With r2SCAN+U+rVV10, we obtain for Mn2Br3F in C2/m an energy above hull of 47 meV/atom and a density of 3.90 g/cm³.
Calculations on KUO2(NO3)3 in C2/c with DFT-r2SCAN yield an energy above hull of 0.0 meV/atom, a cohesive energy of 4.53 eV/atom, a density of 3.55 g/cm³ and a formation energy with spin-orbit coupling of -1.284 eV/atom.
Calculations on CsTlRhF6 in P312 with DFT-r2SCAN yield an energy above hull of 60 meV/atom, a cohesive energy of 3.64 eV/atom, a density of 4.61 g/cm³ and a formation energy with spin-orbit coupling of -2.129 eV/atom.
With r2SCAN+rVV10, we obtain for C20H8O6 in I4_1md an energy above hull of 374 meV/atom, a cohesive energy of 5.71 eV/atom and a density of 1.61 g/cm³.
With r2SCAN+rVV10, we obtain for LiTlCa2Cl6 in R3 an energy above hull of 55 meV/atom, a cohesive energy of 3.94 eV/atom, a density of 3.14 g/cm³ and a formation energy with spin-orbit coupling of -2.291 eV/atom.
Calculations on KSbI4 in C2/m with r2SCAN+rVV10 yield an energy above hull of 47 meV/atom, a cohesive energy of 2.36 eV/atom, a density of 4.35 g/cm³ and a formation energy with spin-orbit coupling of -0.758 eV/atom.
Calculations on La2Ag2O2TeSe in P4mm with DFT-r2SCAN yield an energy above hull of 3 meV/atom, a cohesive energy of 5.17 eV/atom, a density of 7.16 g/cm³ and a formation energy with spin-orbit coupling of -2.162 eV/atom.
With r2SCAN+rVV10, we obtain for C7H10CuO10 in P-1 an energy above hull of 136 meV/atom, a cohesive energy of 4.73 eV/atom and a density of 2.19 g/cm³.
With DFT-r2SCAN, we obtain for CaGeIrO5 in C2/c an energy above hull of 50 meV/atom, a cohesive energy of 5.30 eV/atom, a density of 6.60 g/cm³ and a formation energy with spin-orbit coupling of -1.909 eV/atom.
Calculations on Sr2YNi2GaO7 in Ima2 with r2SCAN+U yield an energy above hull of 51 meV/atom and a density of 5.51 g/cm³.
Calculations on RbAu2PS4 in I222 with r2SCAN+rVV10 yield an energy above hull of 44 meV/atom, a cohesive energy of 3.55 eV/atom, a density of 5.27 g/cm³ and a formation energy with spin-orbit coupling of -0.497 eV/atom.
With r2SCAN+rVV10, we obtain for C11H12N2S in P-1 an energy above hull of 162 meV/atom, a cohesive energy of 4.87 eV/atom and a density of 1.44 g/cm³.
With r2SCAN+rVV10, we obtain for K2NiSb2 in Cmcm an energy above hull of 34 meV/atom, a cohesive energy of 2.89 eV/atom, a density of 4.16 g/cm³ and a formation energy with spin-orbit coupling of -0.422 eV/atom.
Calculations on EuZr4(PO4)6 in R-3 with DFT-r2SCAN yield an energy above hull of 0.0 meV/atom, a cohesive energy of 6.26 eV/atom and a density of 3.49 g/cm³.
Calculations on Rb3GePSe7 in P-1 with r2SCAN+rVV10 yield an energy above hull of 0.0 meV/atom, a cohesive energy of 3.22 eV/atom and a density of 4.00 g/cm³.
With DFT-r2SCAN, we obtain for Ag2FeGeS4 in I-4 an energy above hull of 0.0 meV/atom, a cohesive energy of 3.65 eV/atom and a density of 4.58 g/cm³.
With DFT-r2SCAN, we obtain for Cu2ZnSiSe2S2 in C2 an energy above hull of 10 meV/atom, a cohesive energy of 3.69 eV/atom and a density of 4.73 g/cm³.
With DFT-r2SCAN, we obtain for CaBeB14 in Imma an energy above hull of 1 meV/atom, a cohesive energy of 6.04 eV/atom and a density of 2.72 g/cm³.
With DFT-r2SCAN, we obtain for La2Cu2O5 in P4_2/m an energy above hull of 25 meV/atom, a cohesive energy of 5.70 eV/atom and a density of 6.59 g/cm³.
Calculations on C9H12ClN in P-1 with r2SCAN+rVV10 yield an energy above hull of 194 meV/atom, a cohesive energy of 4.60 eV/atom and a density of 1.29 g/cm³.
Calculations on CsKPtBi2 in Pmma with r2SCAN+rVV10 yield an energy above hull of 7 meV/atom, a cohesive energy of 3.03 eV/atom, a density of 7.06 g/cm³ and a formation energy with spin-orbit coupling of -0.408 eV/atom.
With r2SCAN+U, we obtain for BiNiRhO6 in P42nm an energy above hull of 55 meV/atom, a density of 7.51 g/cm³ and a formation energy with spin-orbit coupling of -0.929 eV/atom.
Calculations on Ba2CuAmO6 in I4/mmm with DFT-r2SCAN yield an energy above hull of 9 meV/atom, a cohesive energy of 5.09 eV/atom, a density of 7.79 g/cm³ and a formation energy with spin-orbit coupling of -2.439 eV/atom.
With r2SCAN+rVV10, we obtain for Rb2OsBrCl6 in P-1 an energy above hull of 81 meV/atom, a cohesive energy of 3.24 eV/atom, a density of 3.66 g/cm³ and a formation energy with spin-orbit coupling of -1.285 eV/atom.
Calculations on Au2ZrTe3 in C2/m with r2SCAN+rVV10 yield an energy above hull of 26 meV/atom, a cohesive energy of 4.05 eV/atom, a density of 8.87 g/cm³ and a formation energy with spin-orbit coupling of -0.523 eV/atom.
Calculations on Pb3O2(SO4) in Cmcm with r2SCAN+rVV10 yield an energy above hull of 49 meV/atom, a cohesive energy of 4.41 eV/atom, a density of 7.11 g/cm³ and a formation energy with spin-orbit coupling of -1.378 eV/atom. Experimentally, Pb3O2(SO4) (P21/m) has a formation enthalpy of -1.4231 eV/atom (298 K). Experimentally, Pb3O2(SO4) (β, monoclinic, P21/m) has a density of 7.6 g/cm³.
Calculations on Cs4CeF7 in C2/m with r2SCAN+U yield an energy above hull of 63 meV/atom and a density of 4.12 g/cm³.
With r2SCAN+rVV10, we obtain for C12H18 in P-1 an energy above hull of 66 meV/atom, a cohesive energy of 4.61 eV/atom and a density of 1.19 g/cm³.
With r2SCAN+rVV10, we obtain for La3YSe6 in P2_1/c an energy above hull of 76 meV/atom, a cohesive energy of 5.58 eV/atom and a density of 5.51 g/cm³.
Calculations on AgPtH2Cl8 in C2/m with r2SCAN+rVV10 yield an energy above hull of 10 meV/atom, a cohesive energy of 2.67 eV/atom, a density of 3.71 g/cm³ and a formation energy with spin-orbit coupling of -0.633 eV/atom.
Calculations on Ba8AuSn2 in C2/m with DFT-r2SCAN yield an energy above hull of 55 meV/atom, a cohesive energy of 2.91 eV/atom, a density of 5.14 g/cm³ and a formation energy with spin-orbit coupling of -0.523 eV/atom.
Calculations on C8H12CuN6O8 in P21/c with r2SCAN+rVV10 yield an energy above hull of 413 meV/atom, a cohesive energy of 4.46 eV/atom and a density of 1.98 g/cm³.